First-principles data

BaMnO₈Se₂ [R3̄, rhombohedral] by r2SCAN+U => net moment 0.4 μB per atom
Hf6GaP2 [P-62m], (10-10) surface, 12.3 Å film by optB88-vdW => density of states within about 0.2 eV of the Fermi level 0.821 states/eV per atom
Ba₆In₂O [P2₁/c, monoclinic] by r2SCAN meta-GGA => nearest neighbours (Ba–O) 2.73 Å, nearest neighbours (Ba–In) 3.46 Å
AuCoLa₂Mg [P4/mmm, tetragonal] by HSE06 hybrid DFT => density of states within about 0.2 eV of the Fermi level 0.414 states/eV per atom
Cl₂Cs₂F₄Ir [I4/mmm, tetragonal] by r2SCAN+rVV10 => effective density of valence states at 300 K 2.1e+20 per cm³, distance to the next valence band of its spin 0.00 eV, distance to the valence top of the other spin 0.21 eV
CuV [Pm3̄m, cubic] by HSE06 hybrid DFT (remark: without LO-TO splitting) => top optical phonon 214 cm⁻¹
orthorhombic BaSi₂ [Pnma, orthorhombic], Si vacancy (V_{Si}), site 4c at 0.41 0.25 0.59 by DD-RSH-CAM => transition level above valence band (+2/+1) 0.31 eV, transition level below conduction band (+2/+1) 0.98 eV, transition level above valence band (+1/0) 0.58 eV, transition level below conduction band (+1/0) 0.71 eV
Ca₂CuN₂ [I4/mmm, tetragonal], neutral Ca vacancy (V_{Ca}), 25-atom cell by DFT-LDA => density of states within about 0.4 eV of the Fermi level 0.666 states/eV per atom
Ge₂Y₃Zn₃ [Cmcm, orthorhombic] by r2SCAN meta-GGA => energy of formation -0.7 eV per atom
TaC(100)/1L-GaS contact by r2SCAN+rVV10 => unrelaxed work of separation 0.695 J/m², spacing 2.823 Å, work function of the contact 3.637 eV, change of vacuum level on adding the sheet 0.251 eV
HfIr₆Sc₄Ti [C2/m, monoclinic] by DFT (PBEsol) => density of states within about 0.4 eV of the Fermi level 0.490 states/eV per atom
HgZnTe2 [Pmn21] by HSE06 with spin–orbit coupling => undoped Seebeck coefficient with scattering by density of states (600 K) -612 μV/K, undoped Seebeck coefficient with scattering by density of states (900 K) -410 μV/K
LaPPd [P6₃/mmc, hexagonal] by r2SCAN meta-GGA => highest mode slope 5.7 cm-1/GPa, highest mode Gruneisen parameter 2.26, least Gruneisen parameter of modes from 50 cm-1 -1.3, bulk modulus 107 GPa
CaO₄W [I4₁/a, tetragonal], electrons as charge carriers by HSE06 with spin–orbit coupling => highest power factor over relaxation time (300 K) 7.8 ×10¹⁰ W/(m K² s), highest power factor over relaxation time (600 K) 16 ×10¹⁰ W/(m K² s), highest power factor over relaxation time (900 K) 18 ×10¹⁰ W/(m K² s)
Fe(110) bonded to β-gallia-type Ga₂O₃(010) by r2SCAN+rVV10 (remark: this method failed a lab check: a work of adhesion's change between two substrates) => work of separation 2.68 J/m², work of adhesion (at most twice the metal's surface energy) 2.68 J/m², contact angle 93.3 degrees
CuIS₃ [P1, triclinic] by r2SCAN+rVV10 => electron mass (at 32° from [11−1]) 0.35 m_e, electron mass (at 15° from [1−11]) 1.3 m_e, electron mass (at 7° from [011]) 2.3 m_e